DFT results

HgTe [Pnma, No. 62] by r2SCAN+D4 → total moment μ_tot 0.00 μB per formula unit
PrCrB4 [Pbam, No. 55] by DFT (r2SCAN) (remark: 4f moments left out) → net magnetic moment 0.00 μB per formula unit
Cs3FeI3Br2F [Pc, No. 7] by r2SCAN+U → total magnetic moment 0.00 μB per formula unit
Ca3(CN2)Te2 [C2/m, No. 12] by DFT (r2SCAN) → net moment m per formula unit 0.00 μ_B
Ti2VFe3 [P4/mmm, No. 123] by DFT (r2SCAN) → net moment 1.81 μB/formula unit
Ni3V2O8 [P-1, No. 2] by DFT-PBEsol (remark: another spin order may be lower) → total magnetic moment 4.00 μB per formula unit
CuMgAuGeTe4 [I-4] by HSE06+D3 → net moment 0.00 μB/formula unit
Ba5Ni5O14 [P-3m1, No. 164] by r2SCAN+U (remark: the magnetic order is undecided) → total magnetic moment 0.00 μB per formula unit
rock salt EuSe by optB88-vdW → total spin moment per formula unit 7.0 μB
Ca2Lu3Zn2N5 [I4/mmm, No. 139] by DFT (r2SCAN) → magnetic moment 0.00 μB per formula unit
MnAs3 [Im-3] by DFT (r2SCAN) → total magnetic moment 0.00 μB/formula unit
(O2)PtF6 [R-3] by r2SCAN+rVV10 → magnetic moment per formula unit 0.00 μB
PdPtNi2 [P2/m, No. 10] by DFT-PBEsol (remark: another spin order may be lower) → net magnetic moment 2.00 μB per formula unit
HfTi2SnC2Sb [P2_1/m, No. 11] by DFT (r2SCAN) → total moment μ_tot 0.00 μB per formula unit
GaSnO(BO3) [Pmc21] by r2SCAN+rVV10 → total magnetic moment 0.00 μB per formula unit
Gd2BiO2 [Fmmm, No. 69] by DFT-PBEsol (remark: another spin order may be lower) → total magnetic moment 13.97 μB/formula unit